crystal, space group, system, functional, lowest optical phonon at the zone centre (negative if imaginary) [cm⁻¹]
CoNi2, I4/mmm, -0.5% biaxial strain in the (001) plane, DFT-PBEsol, 191.8